formula & space group & functional & result \\
\hline
K6PuBr8 & R-3 & r²SCAN+rVV10 & μ_0M_s 0.13 T \\
Cl2 Mn1 O6 Sb4 & No. 19 & r²SCAN+U & μ_0M_s 0.12 T \\
Ba2MnPt3Sn4 & P-4m2 & r²SCAN & μ_0M_s 0.18 T; spin polarization ratio at the Fermi level 5 % \\
Fe2Rh2Pt5 & Fmmm & r²SCAN & μ_0M_s 0.88 T; spin polarization ratio at the Fermi level -11 % \\
Ce1 Cs4 F7 & No. 12 & r²SCAN+U & μ_0M_s 0.036 T \\
Pd8 Pt2 Rh1 & No. 12 & r²SCAN & μ_0M_s 0.40 T; spin polarization ratio at the Fermi level -49 % \\
V3O7 & Pmmn & r²SCAN+U+rVV10 & μ_0M_s 0.097 T \\
Mn3 Ru1 Ti4 & No. 47 & r²SCAN & μ_0M_s 0.27 T; spin polarization ratio at the Fermi level -69 % \\
Ca1 Pd1 Se3 U1 & No. 11 & r²SCAN & μ_0M_s 0.19 T; spin polarization ratio at the Fermi level 70 % \\
Co4 Mn1 Ti3 & No. 166 & r²SCAN & μ_0M_s 0.77 T; spin polarization ratio at the Fermi level 65 % \\
Ca1 Cl6 Pa1 & No. 148 & r²SCAN+rVV10 & μ_0M_s 0.051 T \\
Ni1 S14 Si2 Y6 & No. 143 & r²SCAN & μ_0M_s 0.049 T \\